Calculated properties

bixbyite indium oxide (space group #206), Mg_{In}; DFT-r2SCAN; (0/-) acceptor level above the valence band 0.22 eV
rubidium magnesium hydride (Rb4Mg3H10) (space group #64), Co_{Mg}, site 4a at 0 0 0; DD-RSH-CAM (remark: further charges may be stable); (3+/+) transition level above the valence band 1.34 eV; (3+/+) transition level below the conduction band 4.72 eV; (+/0) donor level above the valence band 3.31 eV; (+/0) donor level below the conduction band 2.75 eV; (0/-) acceptor level above the valence band 4.12 eV; (0/-) acceptor level below the conduction band 1.94 eV